{"compound": "Cu2SiO4", "space_group": "I-42d", "system": "+1.6% biaxial strain in the (001) plane", "method": "PBEsol", "remark": "doubtful: two programs disagree under PBEsol", "mean in-plane stress σ∥ (positive = tensile) [GPa]": 0.970}
{"compound": "tetragonal barium lanthanum manganese sulfide (BaLaMn2S5)", "space_group": "P4/mmm, #123", "system": "-0.75% biaxial strain in the (001) plane", "method": "PBEsol", "mean in-plane stress σ∥ (positive = tensile) [GPa]": -1.239}